DFT results

Rh5Ir3 (P4/mmm) by DFT (r2SCAN) -> hull distance 10 meV atom⁻¹, cohesive energy of the solid 6.09 eV per atom, N(EF) 1.10 per eV per atom, γ_band 20.72 mJ/(mol K²), density ρ 16.29 g/cc, DFT+SOC formation energy -0.027 eV per atom